Calculated properties

## ZrVO4 (space group P2/c)
r2SCAN+U results
ρ_calc: 5.48 g/cm3
decomposition energy ΔE_d (compound minus competing phases): 5 meV/atom

## B25Co75 metallic glass
DFT-r2SCAN results
remark: a learned potential made the glass
volumetric mass density: 8.223 g/cm3
mean coordination number (MCN): 12.11
average bond length d_avg: 2.374 Å
formation energy relative to the pure elements: 0.020 eV per atom

## a-SiO2–MgO (51 mol% SiO2, 49 mol% MgO)
r2SCAN+rVV10 results
remark: a learned potential made the glass
volumetric mass density: 2.765 g/cm3
elastic modulus (E): 93.702 GPa
avg. CN of cations: 4.434
average bond length d_avg: 1.843 Å
formation energy relative to the pure elements: -2.986 eV per atom

## W3Se2S4 (space group P3m1)
r2SCAN+rVV10 results
ρ_calc: 7.93 g/cm3

## Ta4Nb2C5 (space group R-3m)
DFT-r2SCAN results
ρ_calc: 12.29 g/cm3
decomposition energy ΔE_d (compound minus competing phases): 27 meV/atom
cohesive energy (E_coh): 8.21 eV per atom
Fermi-level density of states: 0.25 per eV per atom

## LuCo (space group I41/amd)
DFT-r2SCAN results
ρ_calc: 9.98 g/cm3
decomposition energy ΔE_d (compound minus competing phases): 106 meV/atom
cohesive energy (E_coh): 4.63 eV per atom
Fermi-level density of states: 0.42 per eV per atom

## Mg2VSe4F (space group P21)
r2SCAN+rVV10 results
ρ_calc: 4.32 g/cm3
decomposition energy ΔE_d (compound minus competing phases): 82 meV/atom
cohesive energy (E_coh): 4.06 eV per atom
Fermi-level density of states: 0.10 per eV per atom

## CaCrTeO6 (space group P-31c)
DFT-r2SCAN results
ρ_calc: 4.65 g/cm3
decomposition energy ΔE_d (compound minus competing phases): 17 meV/atom
cohesive energy (E_coh): 4.81 eV per atom

## fergusonite TmNbO4
DFT-r2SCAN results
ρ_calc: 7.61 g/cm3
decomposition energy ΔE_d (compound minus competing phases): -105 meV/atom

## ordered HgS0.25Se0.75 (space group P-4m2)
DFT-r2SCAN results
ρ_calc: 7.762 g/cm3
average nearest-neighbour interatomic distance: 2.639 Å
a-axis lattice constant: 4.328 Å
c lattice constant: 12.24 Å
⟨d⟩ from the Hg site to its 4 NNs: 2.650 Å

## a-TiO2–Ta2O5–Al2O3 (69.3 mol% TiO2, 19.6 mol% Ta2O5, 11.1 mol% Al2O3)
r2SCAN+rVV10 results
remark: a learned potential made the glass
density d: 5.25 g/cm3

## CaGa2SiP3N (space group Cm)
DFT-r2SCAN results
ρ_calc: 3.541 g/cm3
average nearest-neighbour interatomic distance: 2.067 Å
a-axis lattice constant: 8.274 Å
unit-cell edge length b: 7.564 Å
c lattice constant: 6.050 Å
lattice angle β of the conventional cell: 128.8 degrees